| crystal | symmetry | functional | result |
|---|---|---|---|
| MgHg5S5Se | Cm | DFT-PBEsol | volume of the unit cell (24 atoms) 610.3 Å³; volume per atom 25.43 Å³ |
| MgZnAl | F-43m | GAM | volume of the unit cell 236.1 Å³; number of formula units Z 4; volume per atom 19.67 Å³ |
| LaHfTa5Mo3 | P4/nmm | DFT-r2SCAN | volume of the unit cell 385.8 Å³; number of formula units Z 2; volume per atom 19.29 Å³ |
| Pb2ZnMoO6 | Imm2, no. 44 | r2SCAN+U | volume of the unit cell (20 atoms) 281.2 Å³ |